First-principles data

r²SCAN gives monoclinic Y3Cu2Sn4 in C2/m a unit cell volume (18 atoms) of 427.0 Å³ and a volume per atom of 23.72 Å³.
SevenNet-0 (machine-learned potential) gives AsFeO3 in R3m a cell volume V (hexagonal axes) of 208.5 Å³ and a number of atoms in the cell of 15.
r²SCAN predicts that hexagonal ScTiAl6 in P-6m2 has a volume of the conventional unit cell (Z = 1) of 130.6 Å³ and a volume per atom of 16.33 Å³.
SG4 gives tetragonal Be2SiCN4 in I-4 a volume of the conventional unit cell (16 atoms) of 114.7 Å³ and a volume per atom of 7.170 Å³.
optB88-vdW gives cubic ZrRuNiGa in F-43m a cell volume (Z = 4) of 241.0 Å³.
r²SCAN gives tetragonal Th2N2Po in I4/mmm a cell volume V (Z = 2) of 228.8 Å³.
r2SCAN+SOC predicts that TiNb2Mo5 in I4/mmm has a conventional cell volume (Z = 2) of 258.0 Å³ and a volume per atom of 16.13 Å³.
rigid-ion Morse (force field) predicts that orthorhombic tin dioxide in Pbca has a conventional cell volume (Z = 8) of 298.4 Å³.
vdW-DF2 predicts that spinel cadmium aluminate in Fd-3m has a unit cell volume (Z = 8) of 648.2 Å³.
r2SCAN+rVV10 predicts that PbO in Aem2 has a volume of the conventional unit cell (8 atoms) of 149.6 Å³.
GGA-PBEsol predicts that MgZnO2 in R3m has a cell volume V (hexagonal axes) of 142.0 Å³, a number of formula units Z of 3 and a volume per atom of 11.83 Å³.
r2SCAN+D3(BJ) gives triclinic C14H14Cl2N2OHg in P-1 a unit cell volume of 737.2 Å³ and a number of formula units Z of 2.
EAM (force field) gives FeCo2Ni4Cu in Pmm2 a volume of the unit cell (Z = 1) of 89.26 Å³ and a volume per atom of 11.16 Å³.
r²SCAN predicts that Sc(BH4)3 in Fm-3c has a volume of the conventional unit cell (128 atoms) of 1132 Å³ and a volume per atom of 8.840 Å³.
r²SCAN gives orthorhombic Ca2ZnO3 in Immm a unit cell volume of 148.3 Å³ and a number of atoms in the cell of 12.
DFT-LDA predicts that cubic perovskite strontium titanate has a unit cell volume (Z = 1) of 57.73 Å³.
r²SCAN predicts that orthorhombic VCoGa8 in Imma has a unit cell volume (40 atoms) of 698.4 Å³.
GGA-PBEsol gives tetragonal PtIrSi in P4/nmm a conventional cell volume (6 atoms) of 87.91 Å³.
GGA-PBE predicts that orthorhombic Ni3AgCu2Sn2 in Cmmm has a volume of the unit cell of 463.4 Å³, a number of atoms in the cell of 32 and a volume per atom of 14.48 Å³.
r2SCAN+D4 gives RbMg4Sb3 in P4/mmm a conventional cell volume of 247.0 Å³, a number of formula units Z of 1 and a volume per atom of 30.87 Å³.
r2SCAN+rVV10 gives rhombohedral EuSnBr4 in R-3m a unit cell volume (hexagonal axes, Z = 6) of 1244 Å³.
GGA-PBEsol predicts that MgLa6In in P4/mmm has a unit-cell volume (Z = 1) of 249.0 Å³.
GGA-PBEsol gives monoclinic Pb2WO5 in C2/m a unit cell volume (Z = 4) of 557.1 Å³.
PET-MAD-S 1.6+D3(BJ) (machine-learned potential) gives orthorhombic Hg4MgSe4Te in Imm2 a cell volume V of 595.9 Å³ and a number of atoms in the cell of 20.
rev-vdW-DF2 gives hexagonal Cd2Al in P-62m a conventional cell volume of 190.3 Å³ and a number of atoms in the cell of 9.
PBEsol+D3(BJ) predicts that AuCuIn2Se4 in I-4 has a volume of the conventional unit cell (Z = 2) of 396.8 Å³.
r²SCAN gives monoclinic CoSn3 in P2_1/m a unit cell volume (8 atoms) of 176.2 Å³ and a volume per atom of 22.02 Å³.
r2SCAN+rVV10 gives L12 Mn3Ge in Pm-3m a volume of the unit cell of 53.71 Å³ and a number of atoms in the cell of 4.
GGA-PBE gives BP in P63mc a unit cell volume (8 atoms) of 94.00 Å³.
GGA-PBEsol predicts that Y2PtAl in Amm2 has a unit cell volume (Z = 2) of 183.5 Å³.
SOGGA gives BaGeBr6 in Fm-3m a unit cell volume of 1392 Å³, a number of formula units Z of 4 and a volume per atom of 43.51 Å³.
GGA-PBEsol predicts that tetragonal yttrium tantalate in P-4m2 has a unit cell volume (Z = 1) of 67.27 Å³.